* Fe2Ni8Cu in C2/m: DFT (r2SCAN) states at the Fermi level per eV per atom of its element (Fe 3d) 0.49, states at the Fermi level per eV per atom of its element (Ni 3d) 0.88, states at the Fermi level per eV per atom of its element (Cu 3d) 0.21
* orthorhombic AgRuLa3 in Pnma, No. 62: DFT (r2SCAN) states at the Fermi level per eV per atom of its element (La 5d) 0.91, states at the Fermi level per eV per atom of its element (La 4f) 0.084, states at the Fermi level per eV per atom of its element (Ru 4d) 0.20, states at the Fermi level per eV per atom of its element (Ag 4d) 0.037
* FeRhIrGa in F-43m: DFT (r2SCAN) states at the Fermi level per eV per atom of its element (Fe 3d) 0.90, states at the Fermi level per eV per atom of its element (Rh 4d) 0.61, states at the Fermi level per eV per atom of its element (Ir 5d) 0.28, states at the Fermi level per eV per atom of its element (Ga 4s) 0.020, states at the Fermi level per eV per atom of its element (Ga 4p) 0.16
* orthorhombic Rh3La3Si2 in Pnma, No. 62: DFT (r2SCAN) states at the Fermi level per eV per atom of its element (La 5d) 0.69, states at the Fermi level per eV per atom of its element (La 4f) 0.072, states at the Fermi level per eV per atom of its element (Rh 4d) 0.32, states at the Fermi level per eV per atom of its element (Si 3p) 0.32
* orthorhombic FeMoSi in Pnma, No. 62: DFT (r2SCAN) states at the Fermi level per eV per atom of its element (Mo 4d) 0.75, states at the Fermi level per eV per atom of its element (Fe 3d) 0.64, states at the Fermi level per eV per atom of its element (Si 3p) 0.090
* Ba8RhPdAg2 in P2/m: DFT (r2SCAN) states at the Fermi level per eV per atom of its element (Ba 5d) 0.48, states at the Fermi level per eV per atom of its element (Rh 4d) 0.094, states at the Fermi level per eV per atom of its element (Pd 4d) 0.035, states at the Fermi level per eV per atom of its element (Ag 4d) 0.011
* monoclinic Y6CO5 in C2/m, No. 12: DFT (r2SCAN) states at the Fermi level per eV per atom of its element (Y 4d) 0.46, states at the Fermi level per eV per atom of its element (C 2p) 0.064, states at the Fermi level per eV per atom of its element (O 2p) 0.052
* monoclinic HfScCa2Sb4 in P2/m, No. 10: r2SCAN+rVV10 states at the Fermi level per eV per atom of its element (Ca 3d) 0.13, states at the Fermi level per eV per atom of its element (Sc 3d) 0.18, states at the Fermi level per eV per atom of its element (Hf 5d) 0.18, states at the Fermi level per eV per atom of its element (Sb 5s) 0.004, states at the Fermi level per eV per atom of its element (Sb 5p) 0.34
* monoclinic Au3Mn2 in C2/m, No. 12: DFT (r2SCAN) states at the Fermi level per eV per atom of its element (Mn 3d) 0.28, states at the Fermi level per eV per atom of its element (Au 5d) 0.044
* orthorhombic Np: DFT (r2SCAN) states at the Fermi level per eV per atom of its element (Np 6d) 0.20, states at the Fermi level per eV per atom of its element (Np 5f) 1.71
* monoclinic FeMnSb6 in C2/m, No. 12: r2SCAN+rVV10 states at the Fermi level per eV per atom of its element (Mn 3d) 0.030, states at the Fermi level per eV per atom of its element (Fe 3d) 0.035, states at the Fermi level per eV per atom of its element (Sb 5s) 0.002, states at the Fermi level per eV per atom of its element (Sb 5p) 0.007
* tetragonal Au4CuMn in P4/mmm, No. 123: DFT (r2SCAN) states at the Fermi level per eV per atom of its element (Mn 3d) 0.29, states at the Fermi level per eV per atom of its element (Cu 3d) 0.12, states at the Fermi level per eV per atom of its element (Au 5d) 0.065
* rhombohedral Al2Pt4MgY in R-3m, No. 166: DFT (r2SCAN) states at the Fermi level per eV per atom of its element (Y 4d) 0.81, states at the Fermi level per eV per atom of its element (Pt 5d) 0.20, states at the Fermi level per eV per atom of its element (Al 3p) 0.41
* tetragonal ZnAg4La5 in P4/mmm, No. 123: DFT (r2SCAN) states at the Fermi level per eV per atom of its element (La 5d) 1.10, states at the Fermi level per eV per atom of its element (La 4f) 0.11, states at the Fermi level per eV per atom of its element (Ag 4d) 0.066, states at the Fermi level per eV per atom of its element (Zn 3d) 0.020
* orthorhombic MoO2 in Pnma, No. 62: r2SCAN+U states at the Fermi level per eV per atom of its element (Mo 4d) 0.11, states at the Fermi level per eV per atom of its element (O 2p) 0.036
* monoclinic Ag2Pd2Mg3 in C2/m, No. 12: DFT (r2SCAN) states at the Fermi level per eV per atom of its element (Pd 4d) 0.11, states at the Fermi level per eV per atom of its element (Ag 4d) 0.028
* tetragonal Cu2EuSb2 in P4/nmm, No. 129: DFT (r2SCAN) states at the Fermi level per eV per atom of its element (Eu 5d) 0.19, states at the Fermi level per eV per atom of its element (Eu 4f) 0.64, states at the Fermi level per eV per atom of its element (Cu 3d) 0.11, states at the Fermi level per eV per atom of its element (Sb 5s) 0.037, states at the Fermi level per eV per atom of its element (Sb 5p) 0.40
* rhombohedral Ga2ZnCu4Ca in R-3m, No. 166: DFT (r2SCAN) states at the Fermi level per eV per atom of its element (Ca 3d) 0.49, states at the Fermi level per eV per atom of its element (Cu 3d) 0.10, states at the Fermi level per eV per atom of its element (Zn 3d) 0.009, states at the Fermi level per eV per atom of its element (Ga 4s) 0.063, states at the Fermi level per eV per atom of its element (Ga 4p) 0.55
* tetragonal InPd4La2P3 in P-4m2, No. 115: DFT (r2SCAN) states at the Fermi level per eV per atom of its element (La 5d) 0.27, states at the Fermi level per eV per atom of its element (La 4f) 0.062, states at the Fermi level per eV per atom of its element (Pd 4d) 0.23, states at the Fermi level per eV per atom of its element (In 5s) 0.070, states at the Fermi level per eV per atom of its element (In 5p) 0.26, states at the Fermi level per eV per atom of its element (P 3p) 0.28
* hexagonal Ga9Mn2Ca in P6/mmm, No. 191: DFT (r2SCAN) states at the Fermi level per eV per atom of its element (Ca 3d) 0.13, states at the Fermi level per eV per atom of its element (Mn 3d) 0.85, states at the Fermi level per eV per atom of its element (Ga 4s) 0.028, states at the Fermi level per eV per atom of its element (Ga 4p) 0.23
* Ca2MgPtO6 in P21/c: DFT (r2SCAN) states at the Fermi level per eV per atom of its element (Ca 3d) 0.050, states at the Fermi level per eV per atom of its element (Pt 5d) 1.14, states at the Fermi level per eV per atom of its element (O 2p) 0.36
* orthorhombic InNi2Ca in Pmma, No. 51: DFT (r2SCAN) states at the Fermi level per eV per atom of its element (Ca 3d) 0.26, states at the Fermi level per eV per atom of its element (Ni 3d) 0.85, states at the Fermi level per eV per atom of its element (In 5s) 0.058, states at the Fermi level per eV per atom of its element (In 5p) 0.45
* monoclinic Bi2In3 in C2/c, No. 15: r2SCAN+rVV10 states at the Fermi level per eV per atom of its element (In 5s) 0.11, states at the Fermi level per eV per atom of its element (In 5p) 0.24, states at the Fermi level per eV per atom of its element (Bi 6s) 0.040, states at the Fermi level per eV per atom of its element (Bi 6p) 0.34
* monoclinic In3V2Nb4C3 in C2/c, No. 15: DFT (r2SCAN) states at the Fermi level per eV per atom of its element (Nb 4d) 0.69, states at the Fermi level per eV per atom of its element (V 3d) 1.26, states at the Fermi level per eV per atom of its element (In 5s) 0.007, states at the Fermi level per eV per atom of its element (In 5p) 0.16, states at the Fermi level per eV per atom of its element (C 2p) 0.063